Compound, Symmetry, Theory, Absorption cross section per unit volume of a small sphere in water from 400 to 700 nm [μm²/μm³], Absorption cross section per unit volume of a small sphere in water from 700 to 1350 nm [μm²/μm³]
Pt3B2, R-3c, r²SCAN, 11, 5.8
RuIr2Cu, P4/mmm, r²SCAN, 7.9, 1.8
cubic YCo3C, Pm-3m, r²SCAN, 13, 4.3
hexagonal MnCoSi, P-62m, r²SCAN, 11, 3.8